At the r2SCAN level, Sr2BiCuO6 (space group C2/m) shows a hull distance of 60 meV/atom, a cohesive energy of 4.48 eV atom⁻¹, a ρ_calc of 6.37 g cm⁻³ and a formation energy with SOC of -1.751 eV atom⁻¹. According to r2SCAN+rVV10, Cs2ZrSb2 (space group Ibam, No. 72) has a hull distance of 28 meV/atom, a cohesive energy of 3.30 eV atom⁻¹, a ρ_calc of 4.27 g cm⁻³ and a formation energy with SOC of -0.679 eV atom⁻¹. At the r2SCAN+rVV10 level, CsPdPaTe3 (space group P2_1/m, No. 11) shows a hull distance of 9 meV/atom, a cohesive energy of 4.28 eV atom⁻¹, a ρ_calc of 6.70 g cm⁻³ and a formation energy with SOC of -1.029 eV atom⁻¹. According to r2SCAN+rVV10, Sr2AlSiP (space group P2_1/m, No. 11) has a hull distance of 78 meV/atom, a cohesive energy of 3.98 eV atom⁻¹ and a ρ_calc of 3.08 g cm⁻³. At the r2SCAN+U+rVV10 level, K2PbVCl8 (space group P2/m, No. 10) shows a hull distance of 120 meV/atom, a ρ_calc of 2.92 g cm⁻³ and a formation energy with SOC of -1.516 eV atom⁻¹. At the r2SCAN+U level, BaV2(P2O7)2 (space group P-1) shows a hull distance of 0.0 meV/atom and a ρ_calc of 3.41 g cm⁻³. According to r2SCAN+rVV10, CeHBrCl (space group P6_3mc, No. 186) has a hull distance of 0.0 meV/atom, a cohesive energy of 4.28 eV atom⁻¹ and a ρ_calc of 4.58 g cm⁻³. According to r2SCAN, BaZnSbH (space group P3m1, No. 156) has a hull distance of 0.0 meV/atom, a cohesive energy of 2.92 eV atom⁻¹, a ρ_calc of 5.74 g cm⁻³ and a formation energy with SOC of -0.819 eV atom⁻¹. At the r2SCAN level, Ca2US4 (space group Pbam) shows a hull distance of 27 meV/atom, a cohesive energy of 5.22 eV atom⁻¹, a ρ_calc of 4.32 g cm⁻³ and a formation energy with SOC of -2.155 eV atom⁻¹. At the r2SCAN+rVV10 level, C14H14B2N2O12Pt (space group P-1, No. 2) shows a hull distance of 231 meV/atom, a cohesive energy of 5.19 eV atom⁻¹, a ρ_calc of 2.40 g cm⁻³ and a formation energy with SOC of -0.678 eV atom⁻¹. According to r2SCAN, La2O2Se (space group I4/mmm, No. 139) has a hull distance of 0.0 meV/atom, a cohesive energy of 6.61 eV atom⁻¹ and a ρ_calc of 6.24 g cm⁻³. According to r2SCAN, RaGd2Si3O10 (space group P2_1/m, No. 11) has a hull distance of 0.0 meV/atom, a cohesive energy of 6.62 eV atom⁻¹, a ρ_calc of 5.78 g cm⁻³ and a formation energy with SOC of -3.379 eV atom⁻¹. At the r2SCAN+rVV10 level, Ba2AgP2 (space group C2/m, No. 12) shows a hull distance of 50 meV/atom, a cohesive energy of 3.93 eV atom⁻¹ and a ρ_calc of 5.36 g cm⁻³. At the r2SCAN level, Cs4Rb2Zn2O5 (space group C2/m, No. 12) shows a hull distance of 6 meV/atom, a cohesive energy of 3.02 eV atom⁻¹ and a ρ_calc of 4.82 g cm⁻³. According to r2SCAN+U, RbTl2CeCl6 (space group P21/c) has a hull distance of 31 meV/atom and a ρ_calc of 4.09 g cm⁻³. According to r2SCAN+U+rVV10, Rb2NaTiCl6 (space group Immm, No. 71) has a hull distance of 0.0 meV/atom and a ρ_calc of 2.86 g cm⁻³. At the r2SCAN level, RbPmF4 (space group Pnma, No. 62) (remark: 4f levels left out) shows a hull distance of 0.0 meV/atom and a ρ_calc of 5.38 g cm⁻³. According to r2SCAN+rVV10, C14H10N4O4 (space group P-1, No. 2) has a hull distance of 279 meV/atom, a cohesive energy of 5.25 eV atom⁻¹ and a ρ_calc of 1.55 g cm⁻³. At the r2SCAN level, ordered Rb3.5Na0.5BeO3 (space group P-1, No. 2) shows a hull distance of 4 meV/atom, a cohesive energy of 3.60 eV atom⁻¹ and a ρ_calc of 3.98 g cm⁻³. According to r2SCAN+rVV10, K3UTe4 (space group P2/c, No. 13) has a hull distance of 28 meV/atom, a cohesive energy of 3.50 eV atom⁻¹, a ρ_calc of 4.67 g cm⁻³ and a formation energy with SOC of -1.160 eV atom⁻¹. At the r2SCAN+rVV10 level, InSBr (space group P2_1/c, No. 14) shows a hull distance of 0.0 meV/atom, a cohesive energy of 3.28 eV atom⁻¹ and a ρ_calc of 4.72 g cm⁻³. At the r2SCAN level, Na2FeIO6 (space group P2_1/c, No. 14) shows a hull distance of 12 meV/atom, a cohesive energy of 3.73 eV atom⁻¹, a ρ_calc of 4.94 g cm⁻³ and a formation energy with SOC of -1.207 eV atom⁻¹. According to r2SCAN+rVV10, PmBiO2Br2 (space group P4mm) (remark: 4f levels left out) has a hull distance of 0.0 meV/atom, a ρ_calc of 7.40 g cm⁻³ and a formation energy with SOC of -2.194 eV atom⁻¹. According to r2SCAN, Cs2SiF6 (space group Fm-3m, No. 225) has a hull distance of 0.0 meV/atom, a cohesive energy of 4.69 eV atom⁻¹ and a ρ_calc of 3.86 g cm⁻³.